Within r²SCAN, Ti₂CoY₂N₅ [C2/m] is found to have a volume of the unit cell of 458.8 Å³ and a number of formula units Z of 4. Li3LuAs2 [C2/m] was studied in r²SCAN, where its volume of the unit cell (Z = 2) equals 201.6 Å³.